First-principles data

BaCo₂Ge₂ (I4/mmm), (101) surface plane, top layer Ge, then Co / r²SCAN / work function: 4.17 eV
Br₄Na₂Pb (Cmmm) / r2SCAN+rVV10 / nearest neighbours (Na–Br): 2.98 Å / nearest neighbours (Pb–Br): 3.01 Å
CoPTe (Pmn2₁) / r²SCAN / interband ε2 (0.5 eV): 0.29 / interband ε2 (0.75 eV): 0.27 / interband ε2 (1 eV): 2.3 / interband ε2 (1.25 eV): 7.9 / interband ε2 (1.5 eV): 18 / interband ε2 (2 eV): 23
TiMnTe4 (P-3m1), at 2 GPa / rVV10 / lowest optical phonon at the zone centre (negative if imaginary): 31.58 cm⁻¹
NaV5Br12 (P1) / r2SCAN+U+rVV10 / hole mass (at 8° from [110]): 10 m_e / hole mass (at 8° from [1−10]): 12 m_e
Ca2MgMoO6 (P21/c), electrons / HSE06 + spin-orbit coupling / Seebeck coefficient at 600 K (doping 1e+18 per cm³): -741 μV/K / Seebeck coefficient at 600 K (doping 1e+19 per cm³): -543 μV/K / Seebeck coefficient at 600 K (doping 1e+20 per cm³): -350 μV/K / Seebeck coefficient at 600 K (doping 1e+21 per cm³): -176 μV/K
AuBi₄Rh (C2/c) / r2SCAN+rVV10 / electrons per atom (filled shells, Bi 6p): 3.1 / band centre from the Fermi level (filled shells, Bi 6p): -3.39 eV
scandium thiophosphate (P2₁/c) / HSE / theoretical band gap: 2.77 eV
CaF2 (P42/mnm) / r²SCAN / bulk over shear modulus: 3.09 / longitudinal sound speed: 6.11 km/s / transverse sound speed: 2.90 km/s / mean sound speed: 3.27 km/s / Debye temperature: 387 K / minimum lattice thermal conductivity: 1.1 W/(m K) [lab value: CaF2 (fluorite, Fm-3m): longitudinal speed of sound = 6.68 km/s (isotropic polycrystal average), transverse speed of sound = 3.659 km/s (298 K, Hill average of single-crystal constants, pulse ultrasonic); CaF2 (phase not stated): Debye temperature = 474 K (17 to 328 K, calorimetric, mean value fitted over the temperature range, heat capacity Debye fit)]
Ag₄F₁₀Pu (I4/m) / r2SCAN+U / states at the Fermi level: 0.47 per eV per atom
GeNbS₆Zr (P3m1) / rVV10 / volume: 21.0 Å³ per atom
Se₆₈Sb₃₂ glass / r2SCAN+rVV10 (remark: a learned potential made the glass) / mean coordination: 2.46 / formation energy: -0.122 eV/atom
Sr2Lu2Cu2Se3S3 (Cm) / GGA-PBEsol / hole mass (harmonic mean over directions): 0.471 m_e / shear modulus (Hill average): 31.33 GPa / Young's modulus (Hill average): 79.83 GPa / highest zone-centre vibration of the computed cell: 287.1 cm⁻¹ / energy of mixing from SrLuCuSe3 and SrLuCuS3 in the Cmcm structure: 3.520 meV/atom / Poisson's ratio (Hill average): 0.274
Ag₂BaIn₄ (Cmmm) / r²SCAN / states at the Fermi level: 0.34 per eV per atom
monoclinic GaAlO3 (C2/m) / r²SCAN / isochoric specific heat at 298 K: 0.586 J/(g K)
Ti2Pd3Cu4 (C2/m) / r²SCAN / resistivity times mean free path along worst axis: 26.8 ×10⁻¹⁶ Ω m²